DFT results

Calculations on tetragonal Ag2CuGaSe4 (space group No. 82) with r2SCAN yield a perceptual lightness L* of 30, a redness (a*) of 25, a CIE 1976 b* coordinate of -23 and a C* (CIELAB color) of 34.
Calculations on orthorhombic ordered In1.5Ga0.5Bi (space group No. 26) with r2SCAN+rVV10 yield a perceptual lightness L* of 89, a redness (a*) of 1, a CIE 1976 b* coordinate of 0.00 and a C* (CIELAB color) of 1.
With r2SCAN+rVV10, we obtain for monoclinic Ba2CaYSe4 (space group No. 10) a perceptual lightness L* of 39, a redness (a*) of -3, a CIE 1976 b* coordinate of -13 and a C* (CIELAB color) of 13.
Calculations on orthorhombic YSc3Al4 (space group No. 51) with r2SCAN yield a perceptual lightness L* of 78, a redness (a*) of 1, a CIE 1976 b* coordinate of 1 and a C* (CIELAB color) of 2.
Calculations on ZrZn3 (space group P63/mmc) with r2SCAN yield a perceptual lightness L* of 76, a redness (a*) of 0.00, a CIE 1976 b* coordinate of 3 and a C* (CIELAB color) of 3.
With r2SCAN, we obtain for hexagonal Ba2Mg6Au3 (space group No. 189) a perceptual lightness L* of 88, a redness (a*) of 1, a CIE 1976 b* coordinate of 1 and a C* (CIELAB color) of 2.
Calculations on monoclinic Ni6Zn5Al (space group No. 10) with r2SCAN yield a perceptual lightness L* of 80, a redness (a*) of 1, a CIE 1976 b* coordinate of 14 and a C* (CIELAB color) of 14.
With r2SCAN, we obtain for Sc6IrAs2 (space group P-62m) a perceptual lightness L* of 69, a redness (a*) of 8, a CIE 1976 b* coordinate of 9 and a C* (CIELAB color) of 12.
With r2SCAN, we obtain for monoclinic YCu2Sn2 (space group No. 11) a perceptual lightness L* of 80, a redness (a*) of -1, a CIE 1976 b* coordinate of 2 and a C* (CIELAB color) of 2.
Calculations on monoclinic Sr2GaSn (space group No. 11) with r2SCAN yield a perceptual lightness L* of 73, a redness (a*) of 2, a CIE 1976 b* coordinate of 0.00 and a C* (CIELAB color) of 2.
With r2SCAN, we obtain for tetragonal RuTaO4 (space group No. 109) a perceptual lightness L* of 59, a redness (a*) of -4, a CIE 1976 b* coordinate of -4 and a C* (CIELAB color) of 5.
Calculations on rhombohedral Sr3Y3ScTe8 (space group No. 166) with r2SCAN+rVV10 yield a perceptual lightness L* of 54, a redness (a*) of -4, a CIE 1976 b* coordinate of -11 and a C* (CIELAB color) of 11.
With r2SCAN, we obtain for orthorhombic TaIrPd (space group No. 63) a perceptual lightness L* of 79, a redness (a*) of 0.00, a CIE 1976 b* coordinate of 2 and a C* (CIELAB color) of 2.
Calculations on orthorhombic LaY2Ir2PtZn3 (space group No. 38) with r2SCAN yield a perceptual lightness L* of 79, a redness (a*) of 3, a CIE 1976 b* coordinate of 2 and a C* (CIELAB color) of 4.
Calculations on trigonal Hg3UF6 (space group No. 162) with r2SCAN+rVV10 yield a perceptual lightness L* of 84, a redness (a*) of 0.00, a CIE 1976 b* coordinate of 3 and a C* (CIELAB color) of 3.
Calculations on monoclinic La4NiCu3 (space group No. 6) with r2SCAN yield a perceptual lightness L* of 81, a redness (a*) of 0.00, a CIE 1976 b* coordinate of 5 and a C* (CIELAB color) of 5.